According to DFT (PBEsol), MgAs2 [Cmce, #64] has a volume of the unit cell of 768.6 Å³ and a number of formula units Z of 12.
According to DFT (r2SCAN), TaTiW2Mo2 [I4/mmm, #139] has a unit-cell volume (24 atoms) of 384.1 Å³ and a volume per atom of 16.01 Å³.
According to DFT (r2SCAN), MnPt2 [I41/amd, #141] has a cell volume of 358.1 Å³, a number of atoms in the cell of 24 and a volume per atom of 14.92 Å³.
At the DFT (r2SCAN) level, Li4PtCdPb2 [P-4m2, #115] shows a unit cell volume (8 atoms) of 149.4 Å³.
At the BEEF-vdW level, MnZnSn2O6 [R3, #146] shows a unit cell volume (hexagonal axes) of 371.0 Å³ and a number of atoms in the cell of 30.
At the DFT (r2SCAN) level, HfTaRh2 [P-1, #2] shows a unit cell volume (Z = 2) of 134.8 Å³.
At the DFT (PBEsol) level, Ti4CuGaN2 [P-6m2, #187] shows a unit cell volume (8 atoms) of 99.26 Å³ and a volume per atom of 12.41 Å³.
According to DFT-LDA, B2 ScAl [Pm-3m] has a cell volume V of 36.30 Å³ and a number of atoms in the cell of 2.
According to rVV10, AuBO2 [C2/c, #15] has a unit cell volume (16 atoms) of 214.5 Å³.
According to DFT (r2SCAN), Sc2IrPt [P4/mmm, #123] has a cell volume V of 68.52 Å³ and a number of formula units Z of 1.
According to HISS, In3GaAs3Sb [R3m, #160] has a unit-cell volume (hexagonal axes, 24 atoms) of 671.7 Å³.
At the rVV10 level, PdAlO2 [R-3m, #166] shows a unit-cell volume (hexagonal axes, 12 atoms) of 130.1 Å³.
According to SevenNet-l3i5 (machine-learned potential), Cs2BaCd2O4 [C2/m, #12] has a cell volume of 432.0 Å³ and a number of atoms in the cell of 18.
According to r²SCAN+rVV10, 4H-SnS2 [P63mc] has a unit cell volume (Z = 2) of 137.9 Å³.
At the SCAN level, Cs2AlCl5 [P4/mmm, #123] shows a conventional cell volume of 263.9 Å³, a number of atoms in the cell of 8 and a volume per atom of 32.99 Å³.
According to DFT (r2SCAN), Ti2CrSn4 [C2/m, #12] has a unit cell volume of 315.7 Å³ and a number of formula units Z of 2.
According to Stillinger-Weber (force field), Cd2HgSe3 [P3m1] has a unit-cell volume of 167.0 Å³ and a number of atoms in the cell of 6.
According to DFT (r2SCAN), ScCuS2 [R-3m, #166] has a volume of the unit cell (hexagonal axes) of 260.8 Å³, a number of formula units Z of 3 and a volume per atom of 21.73 Å³.
At the r²SCAN+U level, Li2FeV(P2O7)2 [P1] shows a cell volume V (Z = 1) of 258.9 Å³.
At the hybrid DFT (HSE06) level, Li5AlO4 [Pmmn] shows a conventional cell volume of 183.8 Å³, a number of atoms in the cell of 20 and a volume per atom of 9.190 Å³.
At the DFT (r2SCAN) level, Pd8Ga2Al [C2/m, #12] shows a unit cell volume (Z = 2) of 324.1 Å³.
At the r²SCAN+SOC level, MgPt2Si2 [C2/m, #12] shows a cell volume V (Z = 2) of 164.3 Å³.
At the DFT (PBEsol) level, Cu3Au-type Ni3Mn shows a unit-cell volume of 43.05 Å³ and a number of formula units Z of 1.
At the DFT (PBEsol) level, ZnCdHgSe3 [P3m1, #156] shows a unit cell volume (6 atoms) of 158.3 Å³.